Calculated properties

| Formula | Space group | Method | Remark | Result |
|---|---|---|---|---|
| cubic TiNiCuAl intermetallic | F-43m, no. 216 | PET-OMAD-S (machine-learned potential) | - | volume of the unit cell (16 atoms) 204.3 Å³; volume per atom 12.77 Å³ |
| cubic cesium sodium gallium bromide (Cs2NaGaBr6) | Fm-3m, no. 225 | r²SCAN+D3(BJ)-ATM | - | volume of the unit cell (Z = 4) 1288 Å³ |
| tetragonal copper mercury gallium selenide (CuHg2GaSe4) | I-4, no. 82 | vdW-DF-cx | - | volume of the unit cell 413.5 Å³; number of atoms in the cell 16 |
| tetragonal NbCo2Rh5 intermetallic | P4/mmm, no. 123 | r2SCAN | - | volume of the unit cell (8 atoms) 108.8 Å³ |
| cubic CaVO3 | - | PBEsol | doubtful | volume of the unit cell (5 atoms) 52.93 Å³ |
| cubic tin hafnium germanide (SnHf3Ge4) | P-43m, no. 215 | MACE-MPA-0 (machine-learned potential) | - | volume of the unit cell (Z = 1) 232.1 Å³ |
| triclinic Ta2CO7 | P-1, no. 2 | r²SCAN+rVV10 | - | volume of the unit cell 972.0 Å³; number of atoms in the cell 80 |
| InGeTe | P-3m1 | r²SCAN+rVV10 | - | volume of the unit cell 186.2 Å³; number of atoms in the cell 6; volume per atom 31.04 Å³ |
| monoclinic AgZn8Ga2 intermetallic | C2/m, no. 12 | r2SCAN | - | volume of the unit cell (Z = 2) 354.0 Å³ |
| orthorhombic cadmium indium telluride (CdIn2Te4) | Ama2, no. 40 | PBE | - | volume of the unit cell 1048 Å³; number of formula units Z 4 |
| CaIn2PbBr6 | R3 | PET-OMat-S (machine-learned potential) | - | volume of the unit cell (hexagonal axes) 1144 Å³; number of atoms in the cell 30 |
| orthorhombic Pd2CdAuZn intermetallic | Cmcm, no. 63 | PBEsol | - | volume of the unit cell 310.6 Å³; number of formula units Z 4 |
| B20 PtAl | P213 | PET-OMat-S (machine-learned potential) | - | volume of the unit cell 118.6 Å³; number of atoms in the cell 8 |
| 3C-silicon carbide | - | PBE | - | volume of the unit cell (Z = 4) 83.90 Å³; volume per atom 10.49 Å³ |
| tetragonal lanthanum bismuth selenide (La5BiSe4) | I4/m, no. 87 | PBEsol | - | volume of the unit cell 577.2 Å³; number of atoms in the cell 20; volume per atom 28.86 Å³ |
| rhombohedral indium aluminum antimonide (InAl5Sb6) | R3, no. 146 | LDA | - | volume of the unit cell (hexagonal axes, 36 atoms) 1049 Å³ |